compound & space group & method & computed least direct gap [eV] \\
\hline
Bi$_2$SeS$_2$ & P3m1 & HSE06 & 1.35 \\
GeOF$_2$ & C2/c & HSE06 & 4.62 \\